{"compound": "PtY₂Ge₂", "space_group": "C2/m", "method": "r2SCAN meta-GGA", "incompressibility [GPa]": 103}
{"compound": "Rh₂Ti₅Ta", "space_group": "P4̄m2", "method": "MACE-MPA-0 (machine-learned potential)", "incompressibility [GPa]": 147}
{"compound": "Li2SnS3", "space_group": "C2/c", "method": "r2SCAN meta-GGA", "incompressibility [GPa]": 46}
{"compound": "Ba2MgS3", "space_group": "Pnma", "method": "r2SCAN+rVV10", "incompressibility [GPa]": 47}
{"compound": "Ba₅GeSi₂", "space_group": "I4/mcm", "method": "r2SCAN meta-GGA", "incompressibility [GPa]": 26}
{"compound": "Mn₂Zn₄Ba₂As₂Te₅", "space_group": "I4̄m2", "method": "r2SCAN+rVV10", "incompressibility [GPa]": 49}
{"compound": "Nd₂B₅", "space_group": "C2/c", "method": "r2SCAN meta-GGA", "incompressibility [GPa]": 120}
{"compound": "InSr", "space_group": "R3̄m", "system": "started as R-3m", "method": "HSE12s", "incompressibility [GPa]": 22}
{"compound": "CUBICON-type VNa₃P₃O₉N", "method": "r2SCAN+U", "incompressibility [GPa]": 59}
{"compound": "Cr2GeC", "space_group": "P63/mmc", "method": "DFT (PBEsol)", "incompressibility [GPa]": 215, "measured": "Cr2GeC (MAX 211): bulk modulus 182 GPa (anvil cell compression)"}
{"compound": "M-type Ga₁₂BaO₁₉", "method": "r2SCAN+rVV10", "incompressibility [GPa]": 200}
{"compound": "Ga₆Ni₄Ca", "space_group": "P6̄m2", "method": "r2SCAN meta-GGA", "incompressibility [GPa]": 118}
{"compound": "SrY5P2S4", "space_group": "P-3m1", "method": "r2SCAN meta-GGA", "incompressibility [GPa]": 86}
{"compound": "Sr6BiAl(BO3)6", "space_group": "R-3", "method": "r2SCAN meta-GGA", "incompressibility [GPa]": 89}
{"compound": "double perovskite WMnCa₂O₆", "method": "r2SCAN+U", "incompressibility [GPa]": 145}
{"compound": "BiLuO₃", "space_group": "C2/c", "method": "r2SCAN meta-GGA", "incompressibility [GPa]": 78}